Calculations on WCo3 in I4/mmm with r2SCAN yield a normalized volume derivative of the magnetic moment, (V/M)(dM/dV) of 2.72 and a K of 269 GPa.
With r2SCAN, we obtain for VMnCo2 in P4/mmm a normalized volume derivative of the magnetic moment, (V/M)(dM/dV) of 1.16 and a K of 158 GPa.
With r2SCAN, we obtain for Ba2YCu4O8 (Y-124) in Cmmm a normalized volume derivative of the magnetic moment, (V/M)(dM/dV) of 0.20 and a K of 112 GPa. In the lab, it shows a bulk modulus of 118 GPa (powder, neutron diffraction).
Calculations on SrCa2LaRu in P4/mmm with r2SCAN yield a normalized volume derivative of the magnetic moment, (V/M)(dM/dV) of 4.39 and a K of 27.9 GPa.
With r2SCAN, we obtain for Gd2CBr in P63/mmc a normalized volume derivative of the magnetic moment, (V/M)(dM/dV) of 0.04 and a K of 72.6 GPa.
Calculations on SrAg2VS4 in I222 with r2SCAN yield a normalized volume derivative of the magnetic moment, (V/M)(dM/dV) of -0.54 and a K of 49.1 GPa.
With r2SCAN, we obtain for TiFeIr6 in P4/mmm a normalized volume derivative of the magnetic moment, (V/M)(dM/dV) of 0.71 and a K of 313 GPa.
With r2SCAN, we obtain for La2MnNiGe4 in Amm2 a normalized volume derivative of the magnetic moment, (V/M)(dM/dV) of 0.69 and a K of 84.0 GPa.
With r2SCAN, we obtain for TaVMn in Imma a normalized volume derivative of the magnetic moment, (V/M)(dM/dV) of 3.69 and a K of 188 GPa.
Calculations on LaNiPt4 in P6/mmm with r2SCAN yield a normalized volume derivative of the magnetic moment, (V/M)(dM/dV) of 9.01 and a K of 184 GPa.
Calculations on Fe11Si5 in Pm-3m with r2SCAN yield a normalized volume derivative of the magnetic moment, (V/M)(dM/dV) of 1.61 and a K of 234 GPa.
With r2SCAN, we obtain for La6In2Ga in P-62m a normalized volume derivative of the magnetic moment, (V/M)(dM/dV) of 0.79 and a K of 40.7 GPa.
With r2SCAN, we obtain for TaFeNiAl in F-43m a normalized volume derivative of the magnetic moment, (V/M)(dM/dV) of 0.69 and a K of 202 GPa.
Calculations on AgV2Te4 in I41/amd with r²SCAN+rVV10 yield a normalized volume derivative of the magnetic moment, (V/M)(dM/dV) of 0.45 and a K of 57.2 GPa.
Calculations on Ni3Pt2 in I4/mmm with r2SCAN yield a normalized volume derivative of the magnetic moment, (V/M)(dM/dV) of 0.82 and a K of 229 GPa.
Calculations on ScCoRh2Ga4 in R-3m with r2SCAN yield a normalized volume derivative of the magnetic moment, (V/M)(dM/dV) of 2.38 and a K of 115 GPa.